Y2MgIn2 (P4/mbm)
functional: r²SCAN
4d-projected local density of states at the Fermi level per eV per yttrium atom: 0.90
5s-projected local density of states at the Fermi level per eV per indium atom: 0.027
5p-projected local density of states at the Fermi level per eV per indium atom: 0.51

Ni2TiSn (Fm-3m)
functional: BLYP
net magnetic moment μ: 0.00 Bohr magnetons per atom

Ba1 O2 Pd1 (No. 63), at a temperature of 300 K
functional: r²SCAN
50% thermal conductivity accumulation frequency at 100 nm grain size: 88 cm^-1
90% thermal conductivity accumulation frequency at 100 nm grain size: 227 cm^-1

Au3 Cu2 (No. 164), +2.4% strain applied along the [112̄0] axis
functional: EAM (force field)
average volume per atom: 16.0 Å^3/atom

NiMnIn2O6 (P21/c)
functional: r²SCAN+U
net magnetic moment μ: 0.50 Bohr magnetons per atom

C4 Sc3 (No. 85)
functional: r²SCAN
formation energy from the elements: -0.49 eV per atom

Fmmm Rb2P3(111) on F-43m SiC(110)
functional: r²SCAN+rVV10 with HSE06 band edges
band offset VBM(Rb₂P₃) − VBM(SiC): 1.65 eV
band offset CBM(Rb₂P₃) − CBM(SiC): 0.780 eV

As4 Mg2 Si1 Sn1 (No. 82)
functional: MACE-MPA-0 (machine-learned potential)
G_H: 21.78 GPa
Young's modulus (Voigt–Reuss–Hill average): 58.70 GPa
elastic constant C11: 87.79 GPa
elastic constant C12: 54.86 GPa
elastic constant C13: 54.59 GPa
elastic constant C33: 75.75 GPa

Ca3WO6 (R-3), holes
functional: r²SCAN+SOC
remark: The holes are so heavy that they may hop rather than move in bands, which the calculation assumes
Seebeck coefficient S at T = 600 K and doping concentration 1e+18 cm⁻³: 830 uV/K
Seebeck coefficient S at T = 600 K and doping concentration 1e+19 cm⁻³: 632 uV/K
Seebeck coefficient S at T = 600 K and doping concentration 1e+20 cm⁻³: 433 uV/K
Seebeck coefficient S at T = 600 K and doping concentration 1e+21 cm⁻³: 235 uV/K

O7 P2 W1 (No. 205)
functional: r²SCAN+U
formation energy from the elements: -2.30 eV per atom

(0 1 0) Sc5 Ti1 Zn6 surface (No. 65), outermost layer Sc₂Zn₂, subsurface ScTiZn₂
functional: r²SCAN
specific surface energy: 1.41 J m-2

Cl1 I2 Pu1 (No. 71)
functional: r²SCAN+rVV10
in-plane electron mass: 4.3 mₑ
conduction-band density-of-states effective mass: 10 mₑ
effective density of states at the conduction band edge at 300 K: 8e+20 per cm³
CB1–CB2 separation within the CBM spin channel: 0.00 eV
spin splitting between the conduction band edges: 1.69 eV
valence-band hole effective mass: 11 mₑ

Ni1 Pd5 Te1 (No. 123)
functional: r²SCAN
E_above_hull: 51 meV per atom
energy of cohesion: 4.05 eV per atom
volumetric mass density: 10.36 g/cm³
energy of formation including the spin-orbit interaction: -0.121 eV per atom

(0 0 1) orthorhombic lanthanum scandate surface, outermost layer 2 O, subsurface O
functional: r²SCAN
outward relaxation of surface O atoms relative to the slab center: -0.32 Å

Br2 K1 Na1 (No. 166)
functional: r²SCAN+rVV10
average QTAIM charge of K: 0.83 e
average QTAIM charge of Na: 0.88 e
average QTAIM charge of Br: -0.85 e

Cr2 K1 O8 Tl1 (No. 147)
functional: r²SCAN
basal-plane hole effective mass: 4.1 mₑ
c-axis hole effective mass: 5.4 mₑ